Calculated properties

MnZn2F6 in C2/m by r²SCANh → cell volume (Z = 2) 225.0 Å³